DFT results

Formula; Symmetry; System; Theory; Result
Ag2SnSe2S; Cmc21, No. 36; -; HSE06 + SOC; "thermoelectric power of the undoped crystal at 600 K -539 μV K⁻¹; thermoelectric power of the undoped crystal at 900 K -352 μV K⁻¹"
monoclinic gallia; -; Zn_Ga-Cl_O; r²SCAN; "Eb (energy released on pairing) for Cl_O• + Zn_Ga× -> (Cl_O–Zn_Ga)• 0.58 eV; Eb (energy released on pairing) for Cl_O• + Zn_Ga′ -> (Cl_O–Zn_Ga)× 1.02 eV"
ZrTa2Ga4; I4/mmm, No. 139; -; r²SCAN; "smallest gallium–gallium separation d_min 2.57 Å; smallest tantalum–tantalum separation d_min 2.74 Å; shortest Zr–Ga distance 2.83 Å"
Hf7ZrO16; P-1; Nb on Hf's site, site 2i at 0.33 0.09 0.97; r2SCAN with HSE06 band edges; (−/0) charge transition level above the VBM 4.23 eV
AgNCO; Cmcm, No. 63; at 8 gigapascals; LDA; reciprocal of the direction-averaged inverse hole effective mass 0.699 m₀
Sc3TeS; P21/m, No. 11; -; r²SCAN; "ε1 at 633 nm -1.3; imaginary part of the dielectric function at 633 nm 12"
Rh4Zn; I4/m, No. 87; -; r²SCAN; "ε1 at 633 nm -27; imaginary part of the dielectric function at 633 nm 38"
Ba3CeTh2N6; C2/m, No. 12; -; r²SCAN; "mean atoms-in-molecules (AIM) charge on Ba 1.34 e; mean atoms-in-molecules (AIM) charge on Ce 2.00 e; mean atoms-in-molecules (AIM) charge on Th 2.35 e; mean atoms-in-molecules (AIM) charge on N -1.79 e"